r2SCAN+rVV10 gives PbBi2S4 (Pnma) a vibrational entropy S_vib at T = 50 K of 53.9 J/(mol K), a vibrational entropy S_vib at T = 100 K of 121.1 J/(mol K), a vibrational entropy S_vib at T = 200 K of 219.8 J/(mol K), a vibrational entropy S_vib at T = 298 K of 284.9 J/(mol K), a vibrational entropy S_vib at T = 600 K of 403.9 J/(mol K) and a vibrational entropy S_vib at T = 1000 K of 492.1 J/(mol K).
r2SCAN+U gives monoclinic Fe1 La1 O6 Sn1 Sr1 (Pc, No. 7) a vibrational entropy S_vib at T = 50 K of 14 J/(mol K), a vibrational entropy S_vib at T = 100 K of 56 J/(mol K), a vibrational entropy S_vib at T = 200 K of 147 J/(mol K), a vibrational entropy S_vib at T = 298 K of 221 J/(mol K), a vibrational entropy S_vib at T = 600 K of 376 J/(mol K) and a vibrational entropy S_vib at T = 1000 K of 499 J/(mol K).
r2SCAN+U gives triclinic Ba2 Cu2 F12 Ni1 (P-1, No. 2) a vibrational entropy S_vib at T = 50 K of 37 J/(mol K), a vibrational entropy S_vib at T = 100 K of 124 J/(mol K), a vibrational entropy S_vib at T = 200 K of 296 J/(mol K), a vibrational entropy S_vib at T = 298 K of 432 J/(mol K), a vibrational entropy S_vib at T = 600 K of 704 J/(mol K) and a vibrational entropy S_vib at T = 1000 K of 915 J/(mol K).
r2SCAN predicts that InPO4·H2O (P-1) has a vibrational entropy S_vib at T = 50 K of 9.0 J/(mol K), a vibrational entropy S_vib at T = 100 K of 33.3 J/(mol K), a vibrational entropy S_vib at T = 200 K of 86.4 J/(mol K), a vibrational entropy S_vib at T = 298 K of 133.2 J/(mol K), a vibrational entropy S_vib at T = 600 K of 242.1 J/(mol K) and a vibrational entropy S_vib at T = 1000 K of 338.4 J/(mol K).
r2SCAN gives monoclinic Ag1 Al1 S1 Se1 (Cc, No. 9) a vibrational entropy S_vib at T = 50 K of 24.8 J/(mol K), a vibrational entropy S_vib at T = 100 K of 55.6 J/(mol K), a vibrational entropy S_vib at T = 200 K of 104.0 J/(mol K), a vibrational entropy S_vib at T = 298 K of 138.0 J/(mol K), a vibrational entropy S_vib at T = 600 K of 204.0 J/(mol K) and a vibrational entropy S_vib at T = 1000 K of 254.0 J/(mol K).
r2SCAN+U predicts that ZnNiO2 (R-3m) has a vibrational entropy S_vib at T = 50 K of 3.2 J/(mol K), a vibrational entropy S_vib at T = 100 K of 17.2 J/(mol K), a vibrational entropy S_vib at T = 200 K of 53.2 J/(mol K), a vibrational entropy S_vib at T = 298 K of 83.6 J/(mol K), a vibrational entropy S_vib at T = 600 K of 146.8 J/(mol K) and a vibrational entropy S_vib at T = 1000 K of 196.4 J/(mol K).
r2SCAN predicts that hexagonal Ga5 H1 O8 (P63mc, No. 186) has a vibrational entropy S_vib at T = 50 K of 8 J/(mol K), a vibrational entropy S_vib at T = 100 K of 42 J/(mol K), a vibrational entropy S_vib at T = 200 K of 134 J/(mol K), a vibrational entropy S_vib at T = 298 K of 220 J/(mol K), a vibrational entropy S_vib at T = 600 K of 419 J/(mol K) and a vibrational entropy S_vib at T = 1000 K of 582 J/(mol K).
r2SCAN+U predicts that monoclinic Ca2 Co1 O6 Sb1 (P21/c, No. 14) has a vibrational entropy S_vib at T = 50 K of 7 J/(mol K), a vibrational entropy S_vib at T = 100 K of 39 J/(mol K), a vibrational entropy S_vib at T = 200 K of 120 J/(mol K), a vibrational entropy S_vib at T = 298 K of 190 J/(mol K), a vibrational entropy S_vib at T = 600 K of 342 J/(mol K) and a vibrational entropy S_vib at T = 1000 K of 465 J/(mol K).